DFT results

| compound | space group | functional | result |
|---|---|---|---|
| zinc-blende CoN | - | PET-OMat-S (machine-learned potential) | unit-cell volume 76.71 Å³; number of formula units Z 4 |
| tetragonal Mn₅GeB₂ | #140 | r2SCAN | unit-cell volume (Z = 4) 343.0 Å³ |
| tetragonal Th₂N₂Te | #139 | r²SCANh | unit-cell volume (10 atoms) 221.3 Å³ |
| monoclinic SrO₂ | #15 | r2SCAN | unit-cell volume (12 atoms) 181.2 Å³ |
| orthorhombic FeMnLiO₃ | #20 | HSE06 | unit-cell volume (24 atoms) 281.8 Å³ |
| rhombohedral Mo₃N₂ | #160 | r²SCAN+rVV10 | unit-cell volume (hexagonal axes) 167.6 Å³; number of formula units Z 3 |
| rhombohedral BiLuO₃ | #161 | HSE06 | unit-cell volume (hexagonal axes, Z = 6) 471.9 Å³; volume per atom 15.73 Å³ |
| monoclinic Co₃O₅B | #10 | r²SCAN+U | unit-cell volume 165.6 Å³; number of formula units Z 2; volume per atom 9.200 Å³ |
| rhombohedral B₂PSb | #160 | r²SCAN-L | unit-cell volume (hexagonal axes, Z = 3) 178.3 Å³; volume per atom 14.86 Å³ |
| Pd4GeSi3 | R3 | PBEsol | unit-cell volume (hexagonal axes) 345.1 Å³; number of formula units Z 3 |
| monoclinic Zn₄Cd₂Sc₈AlMg | #10 | PBEsol | unit-cell volume 311.6 Å³; number of formula units Z 1 |
| cubic InPtCoHf | #216 | r2SCAN | unit-cell volume (16 atoms) 268.0 Å³ |